{"compound": "HfRhPtMg", "space_group": "I-4m2", "method": "vdW-DF3-opt1", "volume of the conventional unit cell (Z = 2) [Å³]": 129.0}